{"compound": "Ge13As35Se52 glass", "method": "r2SCAN+rVV10", "remark": "a learned potential made the glass", "phonon entropy S_ph (T = 300 K) [k_B per atom]": 4.86, "ZPVE [meV atom⁻¹]": 27.7}
{"compound": "amorphous Zn53In47 oxide", "method": "r2SCAN+rVV10", "remark": "a learned potential made the glass", "phonon entropy S_ph (T = 300 K) [k_B per atom]": 2.78, "ZPVE [meV atom⁻¹]": 58.3}
{"compound": "(Al2O3)0.439(HfO2)0.259(SiO2)0.201(ZrO2)0.101 glass", "method": "r2SCAN+rVV10", "remark": "a learned potential made the glass", "phonon entropy S_ph (T = 300 K) [k_B per atom]": 1.78, "ZPVE [meV atom⁻¹]": 86.8}
{"compound": "(In2O3)0.615(ZnO)0.291(Al2O3)0.094 glass", "method": "r2SCAN+rVV10", "remark": "a learned potential made the glass", "phonon entropy S_ph (T = 300 K) [k_B per atom]": 2.62, "ZPVE [meV atom⁻¹]": 62.6}
{"compound": "amorphous Hf50Zr31Si19 oxide", "method": "r2SCAN+rVV10", "remark": "a learned potential made the glass", "phonon entropy S_ph (T = 300 K) [k_B per atom]": 2.23, "ZPVE [meV atom⁻¹]": 74.8}
{"compound": "Si0.86B0.14O0.291N1.093 glass", "method": "r2SCAN+rVV10", "remark": "a learned potential made the glass", "phonon entropy S_ph (T = 300 K) [k_B per atom]": 1.21, "ZPVE [meV atom⁻¹]": 114}
{"compound": "amorphous Al73Zr27 oxide", "method": "r2SCAN+rVV10", "remark": "a learned potential made the glass", "phonon entropy S_ph (T = 300 K) [k_B per atom]": 1.76, "ZPVE [meV atom⁻¹]": 84.4}
{"compound": "non-crystalline Ni58Zr35Si7", "method": "DFT-r2SCAN", "remark": "a learned potential made the glass", "phonon entropy S_ph (T = 300 K) [k_B per atom]": 3.97, "ZPVE [meV atom⁻¹]": 32.3}
{"compound": "(ZrO2)0.421(HfO2)0.409(Al2O3)0.17 glass", "method": "r2SCAN+rVV10", "remark": "a learned potential made the glass", "phonon entropy S_ph (T = 300 K) [k_B per atom]": 2.14, "ZPVE [meV atom⁻¹]": 73.7}
{"compound": "(SiO2)0.844(Al2O3)0.156 glass", "method": "r2SCAN+rVV10", "remark": "a learned potential made the glass", "phonon entropy S_ph (T = 300 K) [k_B per atom]": 1.70, "ZPVE [meV atom⁻¹]": 101}
{"compound": "non-crystalline Fe65Co18Nb17", "method": "DFT-r2SCAN", "remark": "a learned potential made the glass", "phonon entropy S_ph (T = 300 K) [k_B per atom]": 3.66, "ZPVE [meV atom⁻¹]": 35.2}
{"compound": "non-crystalline Co85Nb10Zr5", "method": "DFT-r2SCAN", "remark": "a learned potential made the glass; some cells are partly ordered", "phonon entropy S_ph (T = 300 K) [k_B per atom]": 3.70, "ZPVE [meV atom⁻¹]": 34.7}